Calculated properties

HfY3Rb3S8 (R-3m) by r²SCAN+rVV10 => energy above hull 3 meV/atom, cohesive energy 5.23 eV/atom, density 3.81 g/cm³, formation energy with spin-orbit coupling -2.112 eV/atom